{"compound": "Br7SeTi3", "space_group": "P3", "method": "r2SCAN+U+rVV10", "Curie–Weiss temperature [K]": 62}